Crystal; Space group; Theory; Remark; Result
YCoC2; Amm2; DFT (r2SCAN); -; "conventional cell volume 95.44 Å³; number of formula units Z 2; volume per atom 11.93 Å³"
Tl2VO3; Pnma; r²SCAN+U; -; cell volume (Z = 4) 465.1 Å³
Ti3MoCo8; R3m; DFT (PBEsol); -; "cell volume (hexagonal axes, 36 atoms) 419.4 Å³; volume per atom 11.65 Å³"
Hg3SnSe2Te2; Pmmm; DFT (r2SCAN); -; "unit-cell volume 214.5 Å³; number of formula units Z 1; volume per atom 26.82 Å³"
W3Ru; Immm; optPBE-vdW; -; unit cell volume (8 atoms) 126.5 Å³
Sc4IrAu2; R-3m; DFT (r2SCAN); -; "unit cell volume (hexagonal axes) 428.0 Å³; number of formula units Z 3"
alpha-CsCl; Pm-3m; DFT (PBEsol); -; volume of the conventional unit cell (Z = 1) 67.06 Å³
HfTi2N4; R-3m; DFT (r2SCAN); -; "unit cell volume (hexagonal axes) 286.9 Å³; number of formula units Z 3; volume per atom 13.66 Å³"
SrCaAl4Pt2Pb2; Amm2; N12; -; "cell volume V 437.6 Å³; number of formula units Z 2"
TlMo2F7; Fm-3m; r²SCAN+U; -; "conventional cell volume (Z = 4) 568.0 Å³; volume per atom 14.20 Å³"
Ni3P; R3; DFT (PBEsol); -; volume of the conventional unit cell (hexagonal axes, Z = 12) 512.6 Å³
Li3YSb2; P-3m1; r²SCAN+rVV10; -; "conventional cell volume 126.5 Å³; number of formula units Z 1"
Ti2GeO6; C2/m; DFT (r2SCAN); -; unit cell volume (18 atoms) 189.7 Å³
YCoSi2; Cmcm; DFT (PBEsol); -; volume of the unit cell (16 atoms) 250.7 Å³
Rh3SbTe; Pmc21; DFT (r2SCAN); -; unit cell volume (10 atoms) 194.5 Å³
Ca3WO6; Fm-3m; DFT (PBEsol); -; "volume of the unit cell 543.3 Å³; number of formula units Z 4"
olivine-type Mg2GeSe4; -; HSEsol; -; unit cell volume (28 atoms) 655.2 Å³
tetragonal YSi2; -; DFT (r2SCAN); -; "volume of the conventional unit cell 230.3 Å³; number of atoms in the cell 12"
YFe2Ge2; I4/mmm; GAM; doubtful: it relaxed to a cell whose proportions differ from the given one's by over 8%; "unit cell volume 167.2 Å³; number of atoms in the cell 10"
InGaTe5; I-4; DFT (PBEsol); -; "unit cell volume 443.6 Å³; number of formula units Z 2"
KZr2Se4; P2_1/m; r²SCAN+rVV10; -; volume of the conventional unit cell (14 atoms) 398.9 Å³
TiTa3Co8; P3m1; DFT (PBEsol); -; "unit-cell volume (Z = 1) 144.7 Å³; volume per atom 12.06 Å³"
rock-salt GeC; Fm-3m; PET-OMat-S (machine-learned potential); -; unit-cell volume (Z = 4) 84.07 Å³
TcMn6Ir6; Immm; DFT (r2SCAN); -; volume of the unit cell (26 atoms) 358.3 Å³
Pd2Pt2Cu; Cmcm; hybrid DFT (HSE06); -; conventional cell volume (Z = 4) 287.9 Å³
SrMnNiGe2; I-4m2; DFT (r2SCAN); -; "unit cell volume 187.8 Å³; number of atoms in the cell 10; volume per atom 18.78 Å³"
zinc blende ZnTe; -; bond-order (force field); -; unit cell volume (Z = 4) 219.1 Å³
HfC2; P6/mmm; r²SCAN+SOC; -; "unit-cell volume 29.00 Å³; number of formula units Z 1; volume per atom 9.665 Å³"
SnGe5; I-4m2; revTPSS; -; "unit-cell volume 301.0 Å³; number of atoms in the cell 12; volume per atom 25.09 Å³"
In2PBi; R3m; N12; -; unit-cell volume (hexagonal axes, 24 atoms) 753.0 Å³
SrCd3O4; Pm-3m; MACE-MPA-0 (machine-learned potential); -; "cell volume V 116.5 Å³; number of atoms in the cell 8; volume per atom 14.56 Å³"
V2I3Br3; Pm; r²SCAN+U+rVV10; -; "unit cell volume 259.8 Å³; number of atoms in the cell 8"